Mg2Al4Si5O18 (Cccm), F on O's site, site 8l at 0.25 0.54 0; HSE; (1-/1+) level relative to the valence band maximum: 5.14 eV; (1-/1+) level's depth below the conduction band minimum: 1.59 eV